Computed values

When MnCu6Zn2 [C2/m] is calculated with r2SCAN, the net magnetic moment per f.u. is 0.00 μ_B. When FeRhGa2 [Fm-3m] is calculated with PBEsol, the net magnetic moment per f.u. is 0.00 μ_B. When alpha′-Ga2S3 [Cc] is calculated with r2SCAN+rVV10, the net magnetic moment per f.u. is 0.00 μ_B. We ran r2SCAN on FeCo4Al3 [P4/mmm] (remark: the magnetic order is undecided) and found that its net magnetic moment per f.u. is 5.45 μ_B. We ran r2SCAN on InGa2AlS4 [P3m1] and found that its net magnetic moment per f.u. is 0.00 μ_B. When TaVSe5 [I4mm] is calculated with PBEsol, the net magnetic moment per f.u. is 0.17 μ_B. We ran rev-vdW-DF2 on MgCl2·2H2O [C2/m] and found that its net magnetic moment per f.u. is 0.00 μ_B. We ran PBEsol on MnCu4Al5 [P4/mmm] (remark: another spin order may be lower) and found that its net magnetic moment per f.u. is 1.04 μ_B. When VPt2Se6 [P-3m1] is calculated with TM (remark: another spin order may be lower), the net magnetic moment per f.u. is 1.27 μ_B. When In2SnSe3 [P3m1] is calculated with r2SCAN+rVV10, the net magnetic moment per f.u. is 0.00 μ_B. When Ta3CP [P63mc] is calculated with r2SCAN, the net magnetic moment per f.u. is 0.00 μ_B. We ran r2SCAN on LaFeNi8Ge4 [Fmm2] and found that its net magnetic moment per f.u. is 0.00 μ_B. We ran r2SCAN on PrPt2Zn4 [P42/mnm] (remark: 4f moments left out) and found that its net magnetic moment per f.u. is 0.00 μ_B. We ran r2SCAN+rVV10 on CuAgCr2Ti2S8 [Imm2] (remark: another spin order may be lower) and found that its net magnetic moment per f.u. is 5.98 μ_B. We ran RPBE on VNbO4 [P-421m] (remark: other calculations of this phase find no net moment) and found that its net magnetic moment per f.u. is 2.00 μ_B. When NaGa4Br5 [Cmcm] is calculated with r2SCAN+rVV10, the net magnetic moment per f.u. is 0.00 μ_B.